DFT results

We ran r2SCAN+rVV10 on monoclinic F3 O1 V1 [Pm, No. 6] and found that its average electron effective mass is 10.00 m_e.

We ran r2SCAN+U on alluaudite-type NaCo3(HAsO4)2(AsO4) and found that its average electron effective mass is 0.42 m_e.

When tetragonal Ca1 S2 [I4/mcm, No. 140] is calculated with r2SCAN, the average electron effective mass is 0.58 m_e.

When SrCuVO4(OH) [P212121] is calculated with r2SCAN, the average electron effective mass is 12.00 m_e.

When tetragonal Ag3 F4 [I-42d, No. 122] is calculated with r2SCAN, the average electron effective mass is 6.30 m_e.

We ran TASK on LaAgCdAs2 [P3m1] and found that its average electron effective mass is 0.25 m_e.

When triclinic Li3 Mn3 Ni1 O8 [P-1, No. 2] is calculated with r2SCAN+U, the average electron effective mass is 1.20 m_e.

We ran r2SCAN on trigonal Cd1 Hg1 Se6 Zn4 [P3m1, No. 156] and found that its average electron effective mass is 0.09 m_e.

We ran r2SCAN+rVV10 on monoclinic Ag1 Cl5 Ga1 [C2/c, No. 15] and found that its average electron effective mass is 2.60 m_e.

When Hg-1212 (Ba2CaCu2HgO6) is calculated with r2SCAN, the average electron effective mass is 0.92 m_e.

When orthorhombic Al1 Mn1 S4 Sc1 [Imma, No. 74] is calculated with r2SCAN, the average electron effective mass is 0.55 m_e.

We ran r2SCAN+rVV10 on orthorhombic Ca1 Cl5 Cs1 Tl2 [Immm, No. 71] and found that its average electron effective mass is 1.50 m_e.